Simulation summary

Q: What does PBE+U give for RbMn₂VO₇ (#13) (remark: another spin order may be lower)?
A: The net magnetisation is 6.00 μB per formula unit.

Q: What does DFT (r2SCAN) give for Nb₃Bi (#223)?
A: The net moment per formula unit is 0.00 μB.

Task: estimate the r²SCAN+rVV10 result for Ra₃SnSeS₃ (#160).
Answer: total spin moment 0.00 μB/formula unit

Task: estimate the r²SCAN+rVV10 result for Ge₂Te₃ (#162).
Answer: magnetic moment 0.00 μB per formula unit